When TiFeSb (space group Pnma) is calculated with r²SCAN, the magnitude of the Ti spin magnetic moment with spin-orbit coupling is 0.54 Bohr magnetons and the magnitude of the Fe spin magnetic moment with spin-orbit coupling is 2.23 Bohr magnetons. We ran r2SCAN shifted to the HSE06 gap + SOC on Sr3BiN (space group P63/mmc) and found that its n(0) is 3.08, its high-frequency dielectric constant is 9.50, its refractive index at a wavelength of 589 nm is 3.48, its birefringence in the long-wavelength limit is 0.212, its birefringence at 589 nm is 0.164 and its lowest photon energy with direct absorption coefficient α_dir ≥ 1 μm⁻¹ is 0.89 eV.